Calculations on orthorhombic YCrO3(110)/rhombohedral MgCN2(01-12) with r2SCAN+rVV10 yield a work of separation of 0.96 J/m², a shortest distance across of 2.01 Å and an interface dipole of 0.31 eV.

Calculations on melt-quenched amorphous indium gallium zinc oxide (In0.68Ga0.2Zn0.12O1.44) with r2SCAN with HSE06's shift (remark: a learned potential made the glass) yield a refractive index at 633 nm of 2.103.

Calculations on Ti3NbGa2N2 (P3m1) with r2SCAN yield a states at the Fermi level per eV per atom of its element (Ti 3d) of 0.87, a states at the Fermi level per eV per atom of its element (Nb 4d) of 0.69, a states at the Fermi level per eV per atom of its element (Ga 4s) of 0.007, a states at the Fermi level per eV per atom of its element (Ga 4p) of 0.15 and a states at the Fermi level per eV per atom of its element (N 2p) of 0.059.

With r2SCAN with HSE06 band edges, we obtain for a missing Cu atom in CuNa2H3 (Cmce) (in equilibrium with the phases into which the crystal would decompose) (remark: further charges may be stable) a formation energy with Fermi level at valence band top (charge -1) of 2.57 eV.

With r2SCAN with HSE06 band edges, we obtain for Li on the Mg site in MgCN2 (R-3m) (in the growth that favours it most) (remark: further charges may be stable) a formation energy with Fermi level in mid gap of 0.89 eV.

With r2SCAN, we obtain for Zn4ScCa (Pmmm) an interband ε2 (3 eV) of 8.5 and an interband ε2 (5 eV) of 8.4.

Calculations on In4ZnTi5 (P4/mmm) with r2SCAN yield a plasma frequency of 3.49 eV, a rms Fermi velocity of 4.15 ×10⁵ m/s, a resistivity times mean free path of 17.8 ×10⁻¹⁶ Ω m², a lowest plasma frequency of 1.61 eV, a highest plasma frequency of 4.12 eV and a resistivity times mean free path along best axis of 12.7 ×10⁻¹⁶ Ω m².

With r2SCAN+SOC, we obtain for Li2Pt3Ti (Cmmm) a density of states within about 0.2 eV of the Fermi level of 0.296 states/eV per atom.

Calculations on C13H10O3 (P-1) with r2SCAN+rVV10 shifted to the HSE06 gap yield a refractive index at 589 nm (at 27° from b) of 1.53, a refractive index at 589 nm (at 26° from a) of 1.99 and a refractive index at 589 nm (at 43° from c) of 2.25.

Calculations on RhAgBaCl6 (P312) with r2SCAN+rVV10 shifted to the HSE06 gap yield a refractive index at 589 nm (across c) of 1.99 and a refractive index at 589 nm (along c) of 1.94.

With r2SCAN, we obtain for Ag2Sn (C2/m) an interband ε2 (3 eV) of 7.8 and an interband ε2 (5 eV) of 4.2.

Calculations on Y2Ir2In3 (C2/m) with r2SCAN yield a bulk modulus of 106 GPa.

With r2SCAN, we obtain for GaTi4C2 (Cmcm) a rms displacement at 298 K (C, a) of 0.061 Å, a rms displacement at 298 K (C, b) of 0.064 Å and a rms displacement at 298 K (C, c) of 0.065 Å.

With r2SCAN+U shifted to the HSE06 gap, we obtain for LuWO4 (P2/c) a theoretical onset above band gap of 0.38 eV, an onset of direct absorption at 10 per μm of 4.44 eV, a direct absorption at 589 nm of 1.6 per μm and an efficiency of an ideal solar cell 0.5 μm thick by direct absorption of 16.6 %.

With LDA against the same mixture relaxed again, we obtain for Sc2CoCaSbI4 (R3m) (compare: mixture) an energy in LDA above the mixture of its competing phases of -29 meV per atom.

Calculations on Li on the Zn site in ordered Mg0.25Cd0.5Zn0.25O (Imma) with DD-RSH-CAM (remark: further charges may be stable) yield a transition level above valence band (+1/-1) of 0.73 eV and a transition level below conduction band (+1/-1) of 2.17 eV.

Calculations on ordered ZnTe0.5Se0.5 (P3m1) with HSE06 with spin–orbit coupling yield a undoped conductivity over relaxation time (a, 600 K) of 2.2e-05 ×10¹⁸ per Ω m s, a undoped conductivity over relaxation time (a, 900 K) of 0.0021 ×10¹⁸ per Ω m s, a undoped conductivity over relaxation time (c, 600 K) of 1.5e-05 ×10¹⁸ per Ω m s and a undoped conductivity over relaxation time (c, 900 K) of 0.0015 ×10¹⁸ per Ω m s.

Calculations on YBO2S (Cmc21) with PBEsol yield a volume of 18.1 Å³/atom.

Calculations on V4N3 (I4/mmm) with r2SCAN yield a mean Bader basin volume (V) of 9.3 Å³ and a mean Bader basin volume (N) of 9.8 Å³.

Calculations on ZnPt6Pd5 (Immm) with r2SCAN yield a unscreened plasma energy of free electrons of 4.78 eV, a least unscreened plasma energy over polarisations of 4.43 eV, a plasmonic quality −ε1/ε2 at 633 nm of 0.95, a sunlight absorbed by an opaque piece of 23 %, a daylight through a 10 nm film of 20 % and a width of hyperbolic range of 0.00 eV.

Calculations on Ga6LaSi (P4/mmm) with PBEsol yield a lowest optical phonon at the zone centre (negative if imaginary) of 45.88 cm⁻¹, a resistivity from phonons at 300 K (in the basal plane) of 15.62 μΩ cm, a resistivity from phonons at 300 K (along c) of 73.12 μΩ cm, an electron-phonon coupling constant λ of 0.765 and an electrons' mean free path at 300 K of 5.528 nm.

With r2SCAN, we obtain for BiAc6O12 (R-3) a Curie temperature of 76 K, a mean field temperature of 109 K, a Curie Weiss temperature of 109 K and a magnon bandwidth of 704 meV.

Calculations on Ga vacancy in wurtzite GaN (P63mc) with HSE06 yield a zero phonon line (electron capture at charge 0) of 1.65 eV, a relaxation energy (electron capture at charge 0) of 0.49 eV, a mean phonon energy (electron capture at charge 0) of 47 meV, a lower bound on the Huang Rhys factor (electron capture at charge 0) of 10.5 and an emission peak if radiative (electron capture at charge 0) of 1.16 eV.

Calculations on cubic VPbO3 with r2SCAN+U yield a states at Fermi level with spin-orbit coupling of 0.30 per eV per atom.

With r2SCAN, we obtain for Cr3Ag2SbS8 (R-3m) a mean spins with what they induce (Cr) of 2.9 μB.

With r2SCAN, we obtain for Cs3BaZrSbTe3 (P21/c) a density of 4.09 g/cm³, an energy above competing phases of 121 meV/atom and a cohesive energy of 3.36 eV/atom.

With r2SCAN, we obtain for SnInY (Cmcm) a formation energy of -0.59 eV/atom.

Calculations on Pd2Zr4N (Fd-3m) with r2SCAN yield an absorption of a small sphere in water (400 to 700 nm) of 15 μm²/μm³ and an absorption of a small sphere in water (700 to 1350 nm) of 5.5 μm²/μm³.

Calculations on PtSr2Ge (P21/m) with r2SCAN yield an interband ε2 (3 eV) of 8.4 and an interband ε2 (5 eV) of 5.8.

With SevenNet-0 (machine-learned potential), we obtain for BiFe2SbO8 (Immm) a volume of 12.1 Å³/atom.

With r2SCAN+U, we obtain for MoPu2Ba3O9 (Pc) an electrons per atom (filled shells, Ba 5p) of 5.9, a band centre from the valence band top (filled shells, Ba 5p) of -12.45 eV, an electrons per atom (filled shells, Pu 6d) of 1.5, a band centre from the valence band top (filled shells, Pu 6d) of -3.99 eV, an electrons per atom (filled shells, Pu 5f) of 4.8 and a band centre from the valence band top (filled shells, Pu 5f) of -1.75 eV.

Calculations on Au2O7Se2 (Pba2) (at 300 K) with r2SCAN+rVV10 yield a frequency below which heat is carried (50%) of 35 cm-1 and a frequency below which heat is carried (90%) of 134 cm-1.